First-principles data

chromium fluoride CrF5 (Pbcm, orthorhombic)
functional: r2SCAN+U+rVV10
stiffness coefficient c44: 15.1 GPa
stiffness coefficient c55: 13.8 GPa
stiffness coefficient c66: 12.7 GPa

beta-Na2CuP2O7
functional: r²SCAN
stiffness coefficient c44: 39.0 GPa
stiffness coefficient c55: 25.9 GPa
stiffness coefficient c66: 25.2 GPa
stiffness coefficient c15: 10.1 GPa
stiffness coefficient c25: -2.6 GPa
stiffness coefficient c35: 21.9 GPa

titanium vanadium gallium nitride Ti2V4Ga3N3 (C2/c, monoclinic)
functional: r²SCAN
stiffness coefficient c46: 1.1 GPa

barium nickel rhodium phosphide BaNiRhP2 (I-4m2, tetragonal)
functional: r²SCAN
stiffness coefficient c11: 148 GPa
stiffness coefficient c12: 30.5 GPa
stiffness coefficient c13: 62.0 GPa
stiffness coefficient c33: 117 GPa
stiffness coefficient c44: 35.6 GPa
stiffness coefficient c66: 12.9 GPa